Task: estimate the r2SCAN meta-GGA result for the neutral Sc_Cr defect in Cr1 S3 Sc1 [R-3, no. 148] (30-site supercell, all Δμ = 0 relative to the elemental phases).
Answer: defect formation energy -2.77 eV